Y2OTe2 (C2/m) by r²SCAN+rVV10 → average Bader volume per Y atom 15.0 Å3, average Bader volume per O atom 13.9 Å3, average Bader volume per Te atom 39.1 Å3
AlWO4 (Cmmm) by r²SCAN+U → average Bader volume per Al atom 3.3 Å3, average Bader volume per W atom 9.4 Å3, average Bader volume per O atom 11.9 Å3
V2Mn12P7 (P-6) by r²SCAN → average Bader volume per V atom 11.2 Å3, average Bader volume per Mn atom 10.5 Å3, average Bader volume per P atom 16.4 Å3
ReLa4Br5 (C2/m) by r²SCAN+rVV10 → average Bader volume per La atom 24.5 Å3, average Bader volume per Re atom 35.3 Å3, average Bader volume per Br atom 40.4 Å3
PtMoNb6 (I4/mmm) by r²SCAN → average Bader volume per Nb atom 16.3 Å3, average Bader volume per Mo atom 18.4 Å3, average Bader volume per Pt atom 22.4 Å3
GaBi2 (P6/mmm) by r²SCAN+rVV10 → average Bader volume per Ga atom 24.6 Å3, average Bader volume per Bi atom 31.0 Å3